Ag2SiP2 (I-42d, tetragonal) was studied in r2SCAN meta-GGA, where its volume of the conventional unit cell (20 atoms) equals 366.6 Å³ and its volume per atom equals 18.33 Å³.

Within r²SCAN+rVV10, Ca3Mg2 (R-3m) is found to have a unit cell volume (hexagonal axes) of 503.2 Å³, a number of atoms in the cell of 15 and a volume per atom of 33.55 Å³.

Within DFT (PBEsol), ZrSi2C3 (Imm2) is found to have a conventional cell volume of 144.6 Å³ and a number of atoms in the cell of 12.

intermetallic Y3Fe3Sn (Cmcm, orthorhombic) was studied in DFT (PBEsol), where its volume of the conventional unit cell equals 542.3 Å³ and its number of formula units Z equals 4.